First-principles data

## C15b Ni5Zr
LAK results
unit cell volume (Z = 4): 311.5 Å³
volume per atom: 12.98 Å³

## NbBi7Si8O28 (space group P1)
r2SCAN results
unit cell volume (44 atoms): 586.5 Å³

## CoRu4Hf5 (space group P4/mmm)
r2SCAN results
unit cell volume (Z = 1): 164.8 Å³

## MoMn2C2 (space group Cmcm)
r2SCAN results
unit cell volume: 207.8 Å³
number of formula units Z: 4
volume per atom: 10.39 Å³